Computed values

Crystal; Functional; Remark; Result
RuP2 (001) on top of MoSe2 (0001), lattice match 2; r2SCAN+rVV10; -; "W_sep 0.753 J m⁻²; smallest cross-interface atomic separation 2.54 Å; interface dipole 0.274 eV"
AuSn (10-10) on top of SiSe2 (010), lattice match 4; r2SCAN+rVV10; this method failed a lab check: work of separation; W_sep 0.270 J m⁻²
GaSb (110) on top of Mg2Sn (111); r2SCAN+rVV10; -; "W_sep 0.550 J m⁻²; smallest cross-interface atomic separation 2.74 Å; interface dipole 1.18 eV"
YPt3 (110) on top of MgGeAs2 (110); r2SCAN+rVV10; this method failed a lab check: work of separation; W_sep 2.87 J m⁻²
fcc Co (100) on top of NbPd3 (001); r2SCAN+rVV10; -; "W_sep 4.55 J m⁻²; smallest cross-interface atomic separation 2.46 Å; contact potential Vc -0.30 eV"
CaMoO4 (001) on top of TaON (100); r2SCAN+rVV10; -; "W_sep 1.73 J m⁻²; smallest cross-interface atomic separation 2.19 Å; interface dipole -1.35 eV"
Pt2Si (100) on top of Sm2O2S (01-11); r2SCAN+rVV10; this method failed a lab check: work of separation; W_sep 1.13 J m⁻²
Pt2Si (112) on top of RhSi (110); r2SCAN+rVV10; -; "W_sep 2.69 J m⁻²; smallest cross-interface atomic separation 2.26 Å; contact potential Vc 0.21 eV"
Ni3Se2 (10-11) on top of SnO2 (100), lattice match 2; r2SCAN+rVV10; this method failed a lab check: work of separation; W_sep 0.622 J m⁻²
Pb (111) on a HfN (110) substrate; r2SCAN+rVV10; -; "W_sep 1.93 J m⁻²; W_adh (upper limit 2 × metal surface energy) 0.931 J m⁻²; contact angle (CA) 0 degrees; equilibrium interfacial distance d0 2.54 Å"
Cr (111) on top of Ta2GaC (0001); r2SCAN+rVV10; -; "W_sep 4.23 J m⁻²; smallest cross-interface atomic separation 2.47 Å; contact potential Vc -1.37 eV"
Ni3S2 (01-12) on top of ferroelectric orthorhombic HfO2 (110); r2SCAN+rVV10; this method failed a lab check: work of separation; W_sep 1.15 J m⁻²